Simulation summary

compound & space group & theory & phonon entropy S$_{ph}$(50 K) [J/(mol K)] & phonon entropy S$_{ph}$(100 K) [J/(mol K)] & phonon entropy S$_{ph}$(200 K) [J/(mol K)] & phonon entropy S$_{ph}$(298 K) [J/(mol K)] & phonon entropy S$_{ph}$(600 K) [J/(mol K)] & phonon entropy S$_{ph}$(1000 K) [J/(mol K)] & experiment \\
\hline
CsVO3 & Pbcm & r²SCAN & 26.0 & 59.0 & 108.0 & 144.0 & 218.0 & 278.5 & - \\
ScCl$_3$ (scandium chloride) & R-3, #148 & r²SCAN+rVV10 & 15.6 & 44.0 & 93.6 & 128.8 & 195.2 & 245.6 & standard entropy 121 J/(mol K) (298 K) \\